First-principles data

vdW-DF-cx run on MgSeSnTe (space group P4/mmm, tetragonal) finished: unit cell volume = 108.9 Å³, number of atoms in the cell = 4
rev-vdW-DF2 run on GaLiTe2 (space group R3m, rhombohedral) finished: unit cell volume (hexagonal axes, 12 atoms) = 362.7 Å³
rev-vdW-DF2 run on PdTa2S6 (space group C2/m) finished: unit cell volume (Z = 2) = 348.7 Å³, volume per atom = 19.37 Å³
DFT-PBEsol run on Na2O6SeZr (space group R-3, rhombohedral) finished: unit cell volume (hexagonal axes) = 333.1 Å³, number of formula units Z = 3, volume per atom = 11.10 Å³
DFT-r2SCAN run on rocksalt BaSe finished: unit cell volume = 296.0 Å³, number of formula units Z = 4, volume per atom = 37.00 Å³
SevenNet-0 (machine-learned potential) run on rutile-type O2Zr (space group P4_2/mnm, tetragonal) finished: unit cell volume = 80.10 Å³, number of formula units Z = 2
DFT-r2SCAN run on AsGa3InP3 (space group P3m1, trigonal) finished: unit cell volume = 177.7 Å³, number of formula units Z = 1, volume per atom = 22.21 Å³
PET-OMat-S+D3(BJ) (machine-learned potential) run on AlCoMnTa (space group F-43m, cubic) finished: unit cell volume = 203.2 Å³, number of formula units Z = 4